DFT results

1. Sb₂OTe₂ (space group C2/m): SevenNet-l3i5+D3(BJ) (machine-learned potential) cell volume 529.0 Å³, number of formula units Z 4
2. carbon (space group Fd-3m): PET-OMat-S (machine-learned potential) cell volume (8 atoms) 45.64 Å³, volume per atom 5.705 Å³